Simulation summary

With DFT (r2SCAN), we obtain for the Ca-Mg-Au compound CaMgAu (Pnma, orthorhombic) (remark: metallic, and in good metals electrons carry most of the heat) a ratio of bulk modulus to shear modulus of 2.40, a longitudinal sound velocity of 3.70 km/s, a shear wave velocity of 1.91 km/s, an average sound velocity of 2.14 km/s, a Debye temperature of 223 K and a glass limit of κ_lat of 0.51 W m-1 K-1.
Calculations on Al(111) on Si-ended Mo5Si3(110) (W5Si3 structure) with r²SCAN+rVV10 (remark: this method failed its lab check) yield an interface separation energy of 2.15 J/m^2, a work of adhesion (capped at twice the metal surface energy) of 2.06 J/m^2 and a contact angle of 0 deg.
With DFT (LDA), we obtain for ClPo (C2/m, monoclinic) (+0.75% (001) biaxial strain) (remark: doubtful: it relaxed to a cell whose proportions differ from the given one's by over 8%) a volume of 28.1 Å3/atom.
Calculations on Ba2CrWO6 (I4/mmm) with r²SCAN+U yield an energy separation to the next valence band of the same spin of 1.07 eV.